First-principles data

formula; symmetry; functional; C12 [GPa]; C13 [GPa]; C33 [GPa]; C44 [GPa]; largest local magnetic moment (spin contribution) [μ_B]; orientationally averaged unscreened plasma frequency [eV]
tetragonal AlRuTi; I4mm; r2SCAN meta-GGA; 106.1; 134.1; 216.9; 105.5; 0.579; 2.317